Calculated properties

trigonal MgPt3Ag2 (P-3m1) was studied in HSE06, where its calculated band gap equals 0.0 eV.
monoclinic KCuMnCl6 (C2) was studied in r2SCAN+U+rVV10 shifted to the HSE06 gap, where its calculated onset above band gap equals 0.08 eV, its onset of direct absorption at 10 per μm equals 2.18 eV, its direct absorption at 589 nm equals 0.00 per μm and its efficiency of an ideal solar cell 0.5 μm thick by direct absorption equals 17.0 %.
A Ti dopant on a Ta site in monoclinic SrLaMgTaO6 (Pc) was studied in r2SCAN with HSE06 band edges, where its zero phonon line (electron capture at charge 0) equals 4.60 eV, its relaxation energy (electron capture at charge 0) equals 1.09 eV, its mean phonon energy (electron capture at charge 0) equals 54 meV, its lower bound on the Huang Rhys factor (electron capture at charge 0) equals 20.2, its classical barrier to nonradiative capture (electron capture at charge 0) equals 2.84 eV and its emission peak if radiative (electron capture at charge 0) equals 3.52 eV.
orthorhombic SrLa3Ni2O8 (Amm2) was studied in r2SCAN+U and PBEsol+U (remark: has imaginary modes), where its electronic permittivity equals 10.2, its refractive index equals 3.19, its birefringence equals 1.162, its reflectance below the gap equals 0.273, its electronic polarisability equals 33.3 Å³ per formula unit and its highest polar longitudinal frequency equals 692 cm-1.
Within r2SCAN+U, inverse weberite MnGaF5·2H2O is found to have an energy above hull of 0.0 meV/atom and a density of 3.18 g/cm³.
Within r2SCAN, monoclinic La4N2S3 (C2/c) is found to have a field gradient Vzz (N) of 0.71 ×10²¹ V/m², a field gradient's asymmetry (N) of 0.69, a quadrupole coupling size (N) of 0.352 MHz and a highest NQR line (N) of 0.325 MHz.
Within r2SCAN, CaAcMg2 (Fm-3m) is found to have a unscreened plasma energy of free electrons of 3.79 eV, a lowest plasmon of 6.56 eV, a plasmonic quality −ε1/ε2 at 633 nm of 0.30, a sunlight absorbed by an opaque piece of 40 %, a daylight through a 10 nm film of 29 % and a mean interband ε2 from 800 to 2500 nm of 27.
Within r2SCAN + SOC, free carriers (electrons) in tetragonal Ba2SrMoO6 (I4/m) is found to have a Seebeck coefficient at 900 K (doping 1e+18 per cm³) of -729 μV/K, a Seebeck coefficient at 900 K (doping 1e+19 per cm³) of -531 μV/K, a Seebeck coefficient at 900 K (doping 1e+20 per cm³) of -335 μV/K and a Seebeck coefficient at 900 K (doping 1e+21 per cm³) of -152 μV/K.